Simulation summary

C3MoSi2 [#156] by r²SCAN => volume of the unit cell 134.3 Å³, number of formula units Z 2
Cu4Pt3 [#12] by GGA-PBEsol => volume of the unit cell 182.5 Å³, number of atoms in the cell 14
BiNiSe [#198] by GGA-PBEsol => volume of the unit cell 232.4 Å³, number of formula units Z 4, volume per atom 19.36 Å³
Al10Ru2U [#63] by r²SCAN => volume of the unit cell 837.2 Å³, number of formula units Z 4
WNbO4 [Cmmm] by revPBE => volume of the unit cell 141.3 Å³, number of atoms in the cell 12
CaCd2Cl8Mg [#10] by optB88-vdW => volume of the unit cell (12 atoms) 299.9 Å³
Be2NiPd [#225] by r²SCAN => volume of the unit cell (16 atoms) 159.0 Å³
CS2 [Cmce] by r2SCAN+D3(BJ) => volume of the unit cell 306.5 Å³, number of formula units Z 4, volume per atom 25.54 Å³